| compound | space group | theory | result |
|---|---|---|---|
| ZnSbAs | #156 | DFT-PBEsol | volume of the unit cell (3 atoms) 62.96 Å³; volume per atom 20.99 Å³ |
| Sn2Rh | #140 | BLYP | volume of the unit cell (12 atoms) 261.1 Å³ |